Computed values

Q: What does HSE06 hybrid DFT give for monoclinic lead mercury tin sulfide (Pb$_2$HgSn$_3$S$_6$) [C2/m]?
A: The calculated energy band gap is 0.63 eV.

Task: estimate the r2SCAN meta-GGA result for rhombohedral intermetallic Sr$_2$Mg$_{12}$Ag$_5$ [R$\bar{3}$m].
Answer: calculated energy band gap 0.00 eV